First-principles data

With r2SCAN+U, we obtain for the sodium chromium tin oxide Na3Cr3SnO8 (R-3m) a unit cell volume (hexagonal axes, 45 atoms) of 511.6 Å³.
Calculations on Nb6SnPb intermetallic (Pm-3) with LDA yield a unit cell volume (Z = 1) of 143.4 Å³.
Calculations on SrLiZn2Ga (Imm2) with LDA yield a unit cell volume (Z = 2) of 192.9 Å³.
With PET-OMAD-S (machine-learned potential), we obtain for Ge2SnTe4 (C2/m) a unit cell volume (Z = 2) of 403.3 Å³.
Calculations on ScPdCuGe2 (I-4m2) with r2SCAN yield a unit cell volume (Z = 2) of 164.1 Å³.
With PBE, we obtain for CuGaS2 (copper gallium sulfide) (P3m1) a unit cell volume (Z = 1) of 78.90 Å³ and a volume per atom of 19.73 Å³.
Calculations on RbK3Ag4Se4 (I4mm) with r2SCAN yield a unit cell volume of 640.0 Å³ and a number of formula units Z of 2.
Calculations on CuLiP2N4 (P2221) with r2SCAN yield a unit cell volume (16 atoms) of 150.6 Å³.
With HSE06, we obtain for ScHO (Pnma) a unit cell volume of 118.9 Å³ and a number of formula units Z of 4.
Calculations on BaAu5 intermetallic (P6/mmm) with r2SCAN+D3(BJ)-ATM yield a unit cell volume of 132.3 Å³, a number of formula units Z of 1 and a volume per atom of 22.05 Å³.
With PBE+U, we obtain for the sodium manganese oxide Na5Mn7O16 (P2/m) a unit cell volume (28 atoms) of 327.6 Å³.
With LDA, we obtain for Y2Ni2Ga intermetallic (Immm) a unit cell volume (Z = 2) of 171.2 Å³.